Q: What does optPBE-vdW give for vanadium digermanide (space group I4/mmm, tetragonal)?
A: The cell volume per atom is 15.1 Å^3/atom.

Q: What does GGA-PBEsol give for Pb2LaTaO6 (space group R-3, rhombohedral)?
A: The static dielectric constant ε0 is 121.4.

Q: What does DD-RSH-CAM give for the P vacancy in ordered In0.5Al0.5P (space group P-4m2, tetragonal)?
A: The free-to-bound emission linewidth at 300 K (hole capture in charge state 0) is 0.32 eV.

Task: estimate the r²SCAN result for Ca2BiAlO6 (space group P2_1/c, monoclinic).
Answer: Vzz(Ca) -2.57 ×10²¹ V/m², (Vxx − Vyy)/Vzz at the Ca site 0.19, magnitude of e²qQ/h at the Ca site 2.54 MHz, highest-frequency Ca NQR line 0.542 MHz, Vzz(Bi) -4.49 ×10²¹ V/m² and (Vxx − Vyy)/Vzz at the Bi site 0.92

Task: estimate the HSE result for a Nb atom occupying a Ti lattice site in potassium metatitanate (space group Cmcm, orthorhombic) (remark: further charges may be stable).
Answer: transition level ε(+/0) measured from the VBM 4.01 eV and transition level ε(+/0) measured down from the CBM 1.18 eV

Task: estimate the r²SCAN on a learned potential's paths result for interstitial Si (Si_i) diffusion in Y2AlSi2 (space group Immm, orthorhombic) (path: the easiest).
Answer: migration energy barrier 1.26 eV

Task: estimate the r²SCAN result for LaCu8Al4 (space group I4/mmm, tetragonal).
Answer: formation energy from the elements -0.25 eV/atom

Task: estimate the r²SCAN+U result for Y2MnPdO6 (space group P21/c) (at 600 K).
Answer: 50% quantile of the κL-weighted phonon frequency distribution for a 100 nm grain size 78 cm^-1 and 90% quantile of the κL-weighted phonon frequency distribution for a 100 nm grain size 261 cm^-1

Task: estimate the r²SCAN result for ordered MgGa0.5Al0.5 (space group P2_1/m, monoclinic).
Answer: ε1 at 633 nm 6.8 and Im(ε) at 633 nm 45

Q: What does rev-vdW-DF2 give for a (11-20)-cut slab of Y3C2 (about 7 Å thick, with lutetium in place of the outermost yttrium)?
A: The electron work function is 2.71 eV.

Q: What does TASK give for Fe2BiSbO8 (space group Immm, orthorhombic) (uniaxial strain ∥ [100]: +2.4%)?
A: The magnetic moment is 0.00 μB/atom.

Task: estimate the r²SCAN+U result for RaCoTeO6 (space group C2).
Answer: E_hull 4 meV atom⁻¹, crystallographic density Dx 6.28 g/cc and formation energy with SOC -1.659 eV/atom